First-principles data

Task: estimate the DFT-r2SCAN result for CaCeH5 [I41md].
Answer: unit-cell volume (28 atoms) 320.0 Å³ and volume per atom 11.43 Å³

Task: estimate the DFT-HSE06 result for tetragonal Zr4FeNi [I422, No. 97].
Answer: unit-cell volume 222.9 Å³ and number of formula units Z 2

Task: estimate the SevenNet-l3i5 (machine-learned potential) result for tetragonal Pb2HfTiO6 [P4mm, No. 99].
Answer: unit-cell volume 138.7 Å³, number of formula units Z 1 and volume per atom 13.87 Å³

Q: What does optB86b-vdW give for tetragonal CaAgPtGe2 [I-4m2, No. 119]?
A: The unit-cell volume is 195.8 Å³ and the number of formula units Z is 2.

Q: What does DFT-PBEsol give for Ga3Al3N5As [Pmm2]?
A: The unit-cell volume is 149.1 Å³ and the number of atoms in the cell is 12.

Task: estimate the DFT-HSE06 result for Al2Ga2P2NSb [Pmm2].
Answer: unit-cell volume 152.9 Å³, number of formula units Z 1 and volume per atom 19.11 Å³

Task: estimate the DFT-r2SCAN result for monoclinic MgAlO(BO3) [C2/m, No. 12].
Answer: unit-cell volume 260.1 Å³, number of atoms in the cell 28 and volume per atom 9.290 Å³

Q: What does DFT-PBEsol give for MgB [P63/mmc]?
A: The unit-cell volume (Z = 2) is 52.49 Å³ and the volume per atom is 13.12 Å³.

Q: What does PBE+D3 give for tetragonal Ru2Ge3?
A: The unit-cell volume is 303.2 Å³ and the number of formula units Z is 4.

Q: What does rev-vdW-DF2 give for hcp palladium?
A: The unit-cell volume (2 atoms) is 30.42 Å³.

Task: estimate the DFT-PBEsol result for MoCo2Cu [I4/mmm] (remark: doubtful: it relaxed to a cell whose proportions differ from the given one's by over 8%).
Answer: unit-cell volume 91.97 Å³, number of atoms in the cell 8 and volume per atom 11.50 Å³

Task: estimate the MS-PBEl result for NbZn2 [P6/mmm].
Answer: unit-cell volume 45.64 Å³ and number of atoms in the cell 3

Q: What does DFT-r2SCAN give for Sc3HfIr4 [P4/mmm]?
A: The unit-cell volume is 134.8 Å³ and the number of formula units Z is 1.

Q: What does DFT (LDA) give for trigonal PtAl5 [P-3m1, No. 164]?
A: The unit-cell volume is 93.25 Å³ and the number of formula units Z is 1.

Q: What does DFT-r2SCAN give for tetragonal RhNi3Al4 [P4/mmm, No. 123]?
A: The unit-cell volume (Z = 1) is 97.30 Å³ and the volume per atom is 12.16 Å³.

Task: estimate the DFT-r2SCAN result for MgFe2Ni3Sb3 [Imm2].
Answer: unit-cell volume (Z = 2) 308.5 Å³

Q: What does PBE+U give for tetragonal EuRh9Ge4 [I4/mcm, No. 140]?
A: The unit-cell volume is 906.1 Å³ and the number of formula units Z is 4.

Q: What does DFT-r2SCAN give for LiNiH3 [Pm-3m]?
A: The unit-cell volume is 33.31 Å³ and the number of formula units Z is 1.

Q: What does DFT-PBE give for orthorhombic CsAgZrTe3 [Cmcm, No. 63]?
A: The unit-cell volume (24 atoms) is 832.6 Å³.

Q: What does DFT-r2SCAN give for orthorhombic Mg2NiPt [Cmmm, No. 65]?
A: The unit-cell volume (Z = 2) is 117.3 Å³ and the volume per atom is 14.66 Å³.

Task: estimate the r2SCAN+D3(BJ) result for WMo3SSe7 [P3m1].
Answer: unit-cell volume (12 atoms) 241.7 Å³

Q: What does r2SCAN+rVV10 give for wurtzite indium antimonide?
A: The unit-cell volume is 139.0 Å³ and the number of formula units Z is 2.

Task: estimate the DFT-PBE result for Mg3ZnO4 [R-3m].
Answer: unit-cell volume (hexagonal axes, 24 atoms) 233.7 Å³

Task: estimate the DFT-PBE result for fluorite-type platinum dialuminide.
Answer: unit-cell volume (12 atoms) 210.9 Å³

Task: estimate the DFT-r2SCAN result for rhombohedral VFeO3 [R3c, No. 161].
Answer: unit-cell volume (hexagonal axes, Z = 6) 300.3 Å³

Q: What does r2SCAN+D3 give for Rb2In2(Te4O10)(TeO3)2 [P-1]?
A: The unit-cell volume is 450.1 Å³ and the number of formula units Z is 1.

Task: estimate the DFT-r2SCAN result for tetragonal niobium phosphide [I4_1md, No. 109].
Answer: unit-cell volume (8 atoms) 127.5 Å³

Q: What does DFT-r2SCAN give for monoclinic Ca2W2N5 [C2/m, No. 12]?
A: The unit-cell volume is 261.5 Å³, the number of formula units Z is 2 and the volume per atom is 14.53 Å³.

Q: What does DFT-HSE06 give for tetragonal HfTiNbAu [P4mm, No. 99]?
A: The unit-cell volume is 73.34 Å³ and the number of atoms in the cell is 4.

Q: What does DFT-PBEsol give for rhombohedral Pd3Co2CuIn6 [R-3, No. 148]?
A: The unit-cell volume (hexagonal axes, Z = 3) is 668.2 Å³.

Q: What does DFT-PBEsol give for antiperovskite Ca3PbO [Pm-3m]?
A: The unit-cell volume (5 atoms) is 110.8 Å³ and the volume per atom is 22.16 Å³.

Q: What does DFT-r2SCAN give for triclinic Cs2H3AsSeO8 [P-1, No. 2]?
A: The unit-cell volume is 509.7 Å³ and the number of atoms in the cell is 30.